Simulation summary

Calculations on F-43m GaP(100) on P212121 As2O5(100) with r2SCAN+rVV10 yield a work of separation (WoS) of 1.64 J/m², a minimum interfacial distance of 1.88 Å and an interface dipole potential of -0.699 eV.

Calculations on Xe(110) deposited on TiO₂(101) [I4₁/amd] with r2SCAN+rVV10 yield a work of separation (WoS) of 0.15 J/m², a minimum interfacial distance of 3.43 Å and an interface dipole potential of -0.19 eV.

With r2SCAN+rVV10, we obtain for TiO₂(110) [P4₂/mnm] deposited on BaZrO₃(110), fit 2 a work of separation (WoS) of 0.988 J/m², a minimum interfacial distance of 1.78 Å and an interface dipole potential of 1.04 eV.

Calculations on Sb(0001) on Al-ended V2AlC(0001) (211 MAX structure) with r2SCAN+rVV10 yield an interfacial cleavage energy of 0.90 J/m², a min(W_sep, 2γ_metal) of 0.60 J/m², an equilibrium contact angle of 0 ° and an interface distance d_int of 2.42 Å.

With r2SCAN+rVV10, we obtain for BP(110) deposited on Y₂O₃(110) a work of separation (WoS) of 0.974 J/m², a minimum interfacial distance of 1.45 Å and an interface dipole potential of 2.42 eV.

With r2SCAN+rVV10, we obtain for Li₃NbO₄(110) deposited on BaSiO₃(001) a work of separation (WoS) of 0.879 J/m², a minimum interfacial distance of 1.81 Å and an interface dipole potential of 0.847 eV.

With r2SCAN+rVV10, we obtain for P-6m2 NbN(10-11) on P-3m1 CaMg2As2(0001) (remark: this method failed a lab check: work of separation) a work of separation (WoS) of 2.10 J/m².

With r2SCAN+rVV10, we obtain for Cr(100) deposited on AgGaS₂(101) (remark: this method failed a lab check: work of separation) a work of separation (WoS) of 2.04 J/m².

Calculations on HfRu(110) deposited on V₃Si(110) with r2SCAN+rVV10 yield a work of separation (WoS) of 4.67 J/m², a minimum interfacial distance of 2.27 Å and a contact potential difference V_CPD of -0.310 eV.

Calculations on rhombohedral InSe(0001) deposited on SrHCl(001) with r2SCAN+rVV10 yield a work of separation (WoS) of 0.18 J/m², a minimum interfacial distance of 3.41 Å and an interface dipole potential of 0.04 eV.

With r2SCAN+rVV10, we obtain for TiAl(101) on YF3(010) (β-YF3 structure) (remark: this method failed a lab check: a work of adhesion's change between two substrates) an interfacial cleavage energy of 0.50 J/m², a min(W_sep, 2γ_metal) of 0.50 J/m² and an equilibrium contact angle of 139 °.

Calculations on CuPd(110) on VB(111) (CrB structure) with r2SCAN+rVV10 yield an interfacial cleavage energy of 4.10 J/m², a min(W_sep, 2γ_metal) of 3.90 J/m², an equilibrium contact angle of 0 ° and an interface distance d_int of 1.74 Å.

With r2SCAN+rVV10, we obtain for CaF₂(110) deposited on CsF(100) a work of separation (WoS) of 0.494 J/m², a minimum interfacial distance of 2.26 Å and an interface dipole potential of 1.30 eV.

With r2SCAN+rVV10, we obtain for Pnma LaBO3(101) on I23 Bi12SiO20(100) a work of separation (WoS) of 0.94 J/m², a minimum interfacial distance of 2.18 Å and an interface dipole potential of -0.56 eV.

Calculations on the W(110)–YSi(010) interface with r2SCAN+rVV10 yield an interfacial cleavage energy of 2.81 J/m², a min(W_sep, 2γ_metal) of 2.81 J/m², an equilibrium contact angle of 106 ° and an interface distance d_int of 1.85 Å.

With r2SCAN+rVV10, we obtain for Pm-3m KMgF3(100) on P4/nmm NdOBr(001) a work of separation (WoS) of 0.363 J/m², a minimum interfacial distance of 2.84 Å and an interface dipole potential of 0.713 eV.